Calculated properties

NpNi<sub>2</sub>Si<sub>2</sub> (space group I4/mmm, no. 139) | DFT-LDA | net moment per formula unit 0.00 μB
Mn<sub>5</sub>FePt<sub>2</sub>Ni<sub>8</sub> (space group P-1, no. 2) | DFT (PBEsol) (remark: another spin order may be lower) | net moment per formula unit 22.72 μB
Ta<sub>3</sub>NbSi<sub>2</sub> (space group Cmmm, no. 65) | DFT (PBEsol) | net moment per formula unit 0.00 μB
TiMoS<sub>2</sub>Te<sub>2</sub> (space group P-6m2, no. 187) | vdW-DF-C09 | net moment per formula unit 0.00 μB
Ta<sub>2</sub>VO<sub>6</sub> (space group C2/m, no. 12) | HSE06 hybrid DFT (remark: other calculations of this phase find no net moment) | net moment per formula unit 3.00 μB
AlCo<sub>3</sub> (space group P-6m2, no. 187) | WC (remark: another spin order may be lower) | net moment per formula unit 4.07 μB
LiGeBO<sub>3</sub> (space group Cc, no. 9) | r2SCAN meta-GGA | net moment per formula unit 0.00 μB
Y<sub>5</sub>Sn<sub>4</sub> (space group Pnma, no. 62) | DFT (PBEsol) | net moment per formula unit 0.00 μB
KAlSi<sub>3</sub>O<sub>8</sub> (space group Pna2<sub>1</sub>, no. 33) | r2SCAN0 | net moment per formula unit 0.00 μB
Ni<sub>3</sub>Ge<sub>2</sub> (space group Cmcm, no. 63) | r2SCAN meta-GGA | net moment per formula unit 0.00 μB
(H<sub>3</sub>O)GeF<sub>5</sub> (space group P2<sub>1</sub>, no. 4) | r2SCAN meta-GGA | net moment per formula unit 0.00 μB
δ-MoN (space group P6<sub>3</sub>mc, no. 186) | PBE+D3 | net moment per formula unit 0.00 μB
PbSi<sub>2</sub>O<sub>6</sub> (space group P4<sub>2</sub>/mnm, no. 136) | r2SCAN+rVV10 | net moment per formula unit 0.00 μB
CrS<sub>2</sub> (space group P-3m1, no. 164) | HSE12 | net moment per formula unit 2.13 μB
LiFeSi2O6 (space group I-42d) | r2SCAN+U (remark: the magnetic order is undecided) | net moment per formula unit 0.00 μB
full-Heusler MnCo<sub>2</sub>As | r2SCAN meta-GGA | net moment per formula unit 6.0 μB
Mn<sub>3</sub>Ge (space group P6<sub>3</sub>/mmc, no. 194) | DFT-LDA | net moment per formula unit 3.74 μB
KNaThF6 (space group P-3) | r2SCAN meta-GGA | net moment per formula unit 0.00 μB
Cu<sub>3</sub>Au<sub>5</sub> (space group P4/mmm, no. 123) | r2SCAN meta-GGA | net moment per formula unit 0.00 μB
K2U3Te4O18 (space group P-1) | HSE06 hybrid DFT | net moment per formula unit 0.00 μB
AgCu2AsO4 (space group I4/mcm) | r2SCAN+rVV10 | net moment per formula unit 0.00 μB
CrTiTaO<sub>6</sub> (space group Cm, no. 8) | r2SCAN meta-GGA | net moment per formula unit 0.00 μB
cubic SrRuO<sub>3</sub> (space group Pm-3m, no. 221) | TPSS (remark: not the ground state) | net moment per formula unit 2.09 μB
TlC<sub>2</sub>O<sub>2</sub> (space group C2/m, no. 12) | r2SCAN+rVV10 | net moment per formula unit 0.00 μB